Computed values

Calculations on Tl3Lu2AlCl18 in P2_12_12 with DFT (r2SCAN) yield a total magnetic moment of 0.00 μB per formula unit.
Calculations on Ag7Sn in P-6m2 with r2SCAN+rVV10 yield a total magnetization per formula unit of 0.00 Bohr magnetons.
Calculations on cesium lanthanum double tungstate in C2/c with hybrid DFT (HSE06) yield a net moment of 0.00 μB/formula unit.
With DFT (r2SCAN), we obtain for PbGe2 in I4_1/amd a magnetic moment per formula unit of 0.00 μB.
Calculations on La2ZnVO6 in P4/mmm with hybrid DFT (HSE06) (remark: another spin order may be lower) yield a magnetic moment of 1.00 μB per formula unit.
With r2SCAN+U, we obtain for AgFe2Mo3O12 in P-1 a total spin moment of 0.00 μB per formula unit.
Calculations on Fe2Pd2Au in C2/m with DFT (r2SCAN) yield a total spin moment per formula unit of 7.06 μB.
Calculations on RbPt4O8 in R-3m with DFT (r2SCAN) yield a net moment per formula unit of 1.00 μB.
With DFT (r2SCAN), we obtain for Ti5C3Se2 in R-3m a total magnetic moment per formula unit of 0.00 μB.
Calculations on B19 WIr in Pmma with DFT (r2SCAN) yield a total spin moment of 0.00 μB/formula unit.
Calculations on InAlI4 in I4_1/a with optB86b-vdW yield a total magnetic moment per formula unit of 0.00 μB.
With r2SCAN+rVV10, we obtain for Cu3O4 in Cmmm a total spin moment per formula unit of 0.97 μB.
With DFT (r2SCAN), we obtain for NpAsTe in P4/nmm (remark: other calculations of this phase find no net moment) a total magnetization per formula unit of 3.54 Bohr magnetons.
Calculations on Cu3FeSe2S2 in Cmm2 with WC (remark: another spin order may be lower) yield a total magnetization per formula unit of 3.01 Bohr magnetons.
With vdW-DF2, we obtain for hauerite (MnS2) in Pa-3 (remark: in its own antiferromagnetic order) a total magnetic moment of 0.00 μB per formula unit.
With DFT (r2SCAN), we obtain for Mo2Si in P6_222 a total magnetic moment per formula unit of 0.00 μB.
Calculations on Na2MnSnS4 in I-4 with hybrid DFT (HSE06) (remark: doubtful: it relaxed to a cell whose proportions differ from the given one's by over 8%) yield a magnetic moment of 0.00 μB per formula unit.
Calculations on Ba3MnFe2O9 in P-3m1 with DFT (r2SCAN) (remark: the magnetic order is undecided) yield a net magnetic moment of 6.33 μB/formula unit.
With r2SCAN+rVV10, we obtain for cadmium(II) telluride in P-3m1 a total spin moment per formula unit of 0.00 μB.
Calculations on Zn2H3(BF4) in Pmn21 with HSE06+D3 yield a total magnetic moment per formula unit of 0.00 μB.
With DFT-PBE, we obtain for ErIr2B2 in Fddd (remark: 4f moments left out) a magnetic moment of 0.00 μB/formula unit.
With DFT (r2SCAN), we obtain for RhPt2Ni in P3m1 (remark: another spin order may be lower) a magnetic moment of 2.90 μB/formula unit.
Calculations on Ni3Pt13Cu2 in P31m with DFT (r2SCAN) yield a total magnetic moment per formula unit of 4.06 μB.
With r2SCAN+rVV10, we obtain for NiPd2Te2 in Ibam a magnetic moment of 0.00 μB/formula unit.